DFT results

Formula, Symmetry, Functional, Result
BMn3, #82, r²SCAN, largest local spin moment inside an integration sphere 2.87 μB; mean spin-splitting energy over the uppermost 1 eV of the occupied bands 0.050 eV; average spin splitting within 1 eV above the conduction band minimum 0.050 eV; maximal spin polarization P of the charge current 12 %
Mo3Zn, #223, LDA, atomic volume 14.3 Å3/atom